- (0 0 1)-oriented Ca<sub>2</sub>CuFeO<sub>3</sub>Se surface in No. 129, outermost layer half a plane of Cu, subsurface Se: r2SCAN half the trace of the surface stress tensor (tensile positive) -1.0 N/m
- (1 0 1)-oriented Ba<sub>2</sub>As surface in No. 139, outermost layer half a plane of Ba, subsurface Ba and As: r2SCAN+rVV10 half the trace of the surface stress tensor (tensile positive) 0.5 N/m
- (0001)-oriented Fe<sub>3</sub>Ga<sub>2</sub> surface in No. 166, outermost layer half a plane of Fe, subsurface Ga: r2SCAN half the trace of the surface stress tensor (tensile positive) 1.9 N/m
- (1 0 0)-oriented ScRh<sub>2</sub>Al surface in No. 225, outermost layer half a plane of Rh, subsurface ScAl: r2SCAN half the trace of the surface stress tensor (tensile positive) 2.0 N/m
- CaNi2P2 in I4/mmm, (001) surface, ending in half a plane of Ca over P: r2SCAN half the trace of the surface stress tensor (tensile positive) 1.6 N/m
- (0001)-oriented Rh<sub>3</sub>PdIn<sub>4</sub> surface in No. 166, outermost layer half a plane of Pd, subsurface In: r2SCAN half the trace of the surface stress tensor (tensile positive) 2.9 N/m
- (0 0 1)-oriented Y<sub>2</sub>MnZnC surface in No. 123, outermost layer half a plane of MnZn, subsurface Y<sub>2</sub>C: r2SCAN half the trace of the surface stress tensor (tensile positive) 0.8 N/m
- Ni3P in I-4, (110) surface, ending in 2 Ni over NiP: r2SCAN half the trace of the surface stress tensor (tensile positive) 1.9 N/m
- (1 0 1)-oriented B31 manganese phosphide surface, outermost layer P, subsurface P and 2 Mn: r2SCAN half the trace of the surface stress tensor (tensile positive) 0.5 N/m
- (1 0 1)-oriented Sc<sub>3</sub>InS surface in No. 62, outermost layer 2 Sc, subsurface S: r2SCAN half the trace of the surface stress tensor (tensile positive) 0.8 N/m
- YI<sub>3</sub> (yttrium iodide) in No. 148, (10-17) slab, outermost layer I, subsurface I and Y: r2SCAN+rVV10 half the trace of the surface stress tensor (tensile positive) 0.0 N/m
- (10-110)-oriented TlTmS<sub>2</sub> surface in No. 166, outermost layer S, subsurface TlTm: r2SCAN+rVV10 (remark: 4f levels left out) half the trace of the surface stress tensor (tensile positive) 0.3 N/m